First-principles data

Within PET-OMat-S (machine-learned potential), CoPt<sub>2</sub>Cu (I4/mmm) is found to have a cell volume of 109.3 Å³ and a number of atoms in the cell of 8.
Within DFT (r2SCAN), TiIrGe (Pnma) is found to have a unit-cell volume of 182.7 Å³ and a number of atoms in the cell of 12.
Within DFT (r2SCAN), Ca<sub>2</sub>Mn<sub>3</sub>AgGe<sub>4</sub> (C222) is found to have a volume of the unit cell of 392.6 Å³ and a number of atoms in the cell of 20.
Within EAM (force field), WPt<sub>3</sub>Cu<sub>2</sub> (P4/mmm) (remark: doubtful: it relaxed to a cell whose proportions differ from the given one's by over 8%) is found to have a conventional cell volume of 84.46 Å³ and a number of formula units Z of 1.
NiCu3 (Pm-3m) was studied in DFT (r2SCAN), where its cell volume equals 44.52 Å³, its number of atoms in the cell equals 4 and its volume per atom equals 11.13 Å³.
Ba<sub>3</sub>Al<sub>3</sub>SiGe<sub>2</sub>H<sub>3</sub> (R3) was studied in DFT (PBEsol), where its unit cell volume (hexagonal axes, Z = 3) equals 739.1 Å³ and its volume per atom equals 20.53 Å³.
HfZrTiN<sub>3</sub> (P3m1) was studied in DFT (PBE), where its volume of the unit cell equals 67.04 Å³ and its number of formula units Z equals 1.
Ta<sub>2</sub>NbOs (Fm-3m) was studied in DFT (r2SCAN), where its unit cell volume (Z = 4) equals 266.4 Å³.